According to r2SCAN with HSE06 band edges, a vacant S site (Va_S) in cubic Na₂S (remark: further charges may be stable) has an emission width at 300 K (electron capture at charge +2) of 0.47 eV. At the r2SCAN with HSE06 band edges level, N incorporated on the O sublattice (N_O) in Aurivillius-phase Bi₂W₂O₉ (Pbcn) (site 8d at 0.09 0.47 0.99) shows an emission width at 300 K (electron capture at charge 0) of 0.63 eV. At the r2SCAN+rVV10 with HSE06 band edges level, a vacant Br site (Va_Br) in vacancy-ordered layered perovskite Cs₃Bi₂Br₉ (site 6i at 0.16 0.84 0.66) shows an emission width at 300 K (hole capture at charge 0) of 0.51 eV. According to r2SCAN with HSE06 band edges, a vacant S site (Va_S) in cubic N12 P6 S1 Zn4 (I4̄3m) (remark: further charges may be stable) has an emission width at 300 K (hole capture at charge +1) of 0.69 eV. According to r2SCAN with HSE06 band edges, Tm incorporated on the Mg sublattice (Tm_Mg) in rhombohedral Mg3 O8 V2 (R3̄m) has an emission width at 300 K (hole capture at charge 0) of 0.46 eV. At the r2SCAN with HSE06 band edges level, Mn on Y's site in YAl7N8 (Cm) (remark: Its formation energy is below zero at every Fermi level, so either the crystal takes up this defect in bulk, or a competing phase that would limit it isn't listed) shows an emission width at 300 K (hole capture at charge -1) of 0.57 eV. At the r2SCAN with HSE06 band edges level, N incorporated on the O sublattice (N_O) in monoclinic Ba2 Bi1 La1 O6 (C2/m) (site 8j at 0.04 0.26 0.31) shows an emission width at 300 K (hole capture at charge -1) of 0.55 eV. According to r2SCAN with HSE06 band edges, a vacant P site (Va_P) in triclinic P4 Ru1 Si4 (P1) (site 1a at 0.16 0.02 0.32) has an emission width at 300 K (electron capture at charge +1) of 0.32 eV. At the r2SCAN+rVV10 with HSE06 band edges level, Te on Zn's site in Zn2TeSe (R3m) (site 3a at 0 0 0) shows an emission width at 300 K (electron capture at charge +1) of 0.33 eV. At the r2SCAN with HSE06 band edges level, interstitial Sm (Smᵢ) in rhombohedral SmOF shows an emission width at 300 K (hole capture at charge +2) of 0.58 eV. According to r2SCAN+rVV10 with HSE06 band edges, a vacant Ge site (Va_Ge) in monoclinic Ge2 Se5 Sr2 (P2₁/c) (site 4e at 0.49 0.02 0.69) (remark: further charges may be stable) has an emission width at 300 K (hole capture at charge +1) of 0.41 eV. According to hybrid DFT (HSE06), Cr incorporated on the Ta sublattice (Cr_Ta) in B-Ta₂O₅ (C2/c) has an emission width at 300 K (electron capture at charge -1) of 0.79 eV. At the r2SCAN with HSE06 band edges level, Co incorporated on the Mg sublattice (Co_Mg) in trigonal Ba3 Mg1 Nb2 O9 (P3̄m1) (remark: further charges may be stable) shows an emission width at 300 K (electron capture at charge +1) of 0.60 eV. At the r2SCAN with HSE06 band edges level, W incorporated on the Sb sublattice (W_Sb) in PbSb2O6-type CaSb₂O₆ (P3̄1m) shows an emission width at 300 K (hole capture at charge 0) of 0.63 eV. According to r2SCAN with HSE06 band edges, interstitial Li (Liᵢ) in orthorhombic Be2 N3 P1 (Cmc2₁) (remark: further charges may be stable) has an emission width at 300 K (hole capture at charge 0) of 0.99 eV. At the r2SCAN with HSE06 band edges level, N on O's site in Na2Ca3Si6O16 (P-1) (site 2i at 0.28 0.02 0.54) shows an emission width at 300 K (electron capture at charge 0) of 0.87 eV. At the r2SCAN with HSE06 band edges level, a vacant N site (Va_N) in orthorhombic N3 V1 Zn2 (Cmc2₁) (site 8b at 0.15 0.18 0.39) shows an emission width at 300 K (electron capture at charge +2) of 0.48 eV. At the r2SCAN+rVV10 with HSE06 band edges level, Se incorporated on the I sublattice (Se_I) in tetragonal I1 O1 Tm1 (P4/nmm) shows an emission width at 300 K (electron capture at charge 0) of 0.50 eV. According to r2SCAN with HSE06 band edges, Li incorporated on the Mg sublattice (Li_Mg) in clinopyroxene MgGeO₃ (site 4e at 0 0.73 0.25) (remark: further charges may be stable) has an emission width at 300 K (electron capture at charge 0) of 0.72 eV. At the r2SCAN with HSE06 band edges level, interstitial O in SrGeTeO6 (P312) shows an emission width at 300 K (electron capture at charge +1) of 0.86 eV. According to r2SCAN with HSE06 band edges, Cl incorporated on the S sublattice (Cl_S) in orthorhombic Au1 K1 S5 (Ibam) (site 8j at 0.07 0.16 0) has an emission width at 300 K (hole capture at charge -1) of 0.41 eV. According to r2SCAN+rVV10 with HSE06 band edges, a vacant Sr site (Va_Sr) in monoclinic S5 Se1 Sr6 (C2/m) (site 8j at 0.25 0.33 0.75) has an emission width at 300 K (electron capture at charge -1) of 0.39 eV. At the r2SCAN with HSE06 band edges level, Al incorporated on the Si sublattice (Al_Si) in rhombohedral Ba1 F6 Si1 (R3̄m) (remark: further charges may be stable) shows an emission width at 300 K (electron capture at charge 0) of 1.00 eV. According to r2SCAN with HSE06 band edges, Bi on the Ag site (Bi_Ag) in triclinic Ag1 Bi3 O10 P2 (P1) (remark: further charges may be stable) has an emission width at 300 K (hole capture at charge +1) of 0.67 eV.